Within r2SCAN, yttrium orthoaluminate (YAlO₃) (Imma, #74) is found to have a longest distance from Al to its first shell of neighbours of 1.909 Å.